Computed values

PBEsol predicts that rhombohedral Mg2In3MnS8 [R-3m] has a net magnetic moment of 0.3 μB/atom.
r²SCAN predicts that rhombohedral ScTaP2 [R3m] has a nearest neighbours (Ta–P) of 2.51 Å and a nearest neighbours (Sc–P) of 2.57 Å.
PET-OMAD-S (machine-learned potential) gives monoclinic Ba2SrMg2Bi4 [C2/m] a lowest optical phonon at the zone centre (negative if imaginary) of 39.81 cm⁻¹.
r2SCAN+rVV10 gives C10H14CrN2NaO8 [C2/c] an electron mass (at 6° from a) of 12 m_e.
r²SCAN predicts that orthorhombic CaTbCuSe2S [Cmcm] has an electron mass (along a) of 0.36 m_e, an electron mass (along b) of 1.0 m_e and an electron mass (along c) of 1.0 m_e.
TASK gives rhombohedral B7P2As3Sb2 [R3m] (+2.4% biaxial strain parallel to (11-20)) a calculated band gap of 0.4 eV.
r²SCAN predicts that monoclinic Pr2Co6Al19 [C2/m] has a plasma frequency of 2.18 eV, a rms Fermi velocity of 3.35 ×10⁵ m/s, a resistivity times mean free path of 38.2 ×10⁻¹⁶ Ω m², a lowest plasma frequency of 1.20 eV, a highest plasma frequency of 3.15 eV and a resistivity times mean free path along best axis of 20.9 ×10⁻¹⁶ Ω m².
r²SCAN predicts that monoclinic Ba3Pd4Ag2 [C2/m] has a nearest neighbours (Pd–Ag) of 2.72 Å and a nearest neighbours (Ba–Pd) of 3.01 Å.
a dielectric-dependent hybrid + spin-orbit coupling gives the β-Al0.75In0.5Ga0.75O3/β-Al0.25In0.25Ga1.5O3 heterojunction, pseudomorphic on β-Ga2O3(001) an electron barrier from the first layer into the second of -0.060 eV, a calculated first layer's gap of 4.990 eV and a calculated second layer's gap of 5.036 eV.
r²SCAN predicts that hexagonal Ba4Zn3Ge5 [P-6m2] has a states at the Fermi level of 0.24 per eV per atom.
r²SCAN gives Li_Ga-H_i in beta-gallium oxide [C2/m] a transition level above valence band (+1/0) of 0.33 eV and a transition level above valence band (0/-1) of 0.59 eV.
r2SCAN+rVV10 predicts that a P41212 SiO2(001)/P43212 ZnP2(001) junction has a work of separation of 1.72 J/m², a shortest distance across of 1.95 Å and an interface dipole of 2.08 eV.